RPBE run on Heusler LiAg2Sn (space group Fm-3m), (110) surface, slab: large finished: DFT (RPBE) adsorption energy for H* = 0.13 eV, DFT (RPBE) adsorption energy for Cl* = -1.20 eV, RPBE adsorption energy difference E_ads(H) − E_ads(Cl) = 1.33 eV
RPBE run on Ag₃Zn (space group Cmce) (remark: relaxed again into space group I4/mmm, with a volume 8% larger than its try's) finished: DFT (RPBE) adsorption energy for H* = 0.30 eV, *OH adsorption energy ΔE from RPBE = 0.27 eV, difference in adsorption energy (H minus OH) calculated with the RPBE functional = 0.03 eV
RPBE run on Ti₅N₄ (space group I4/m), (001) surface plane finished: DFT (RPBE) adsorption energy for H* = -0.55 eV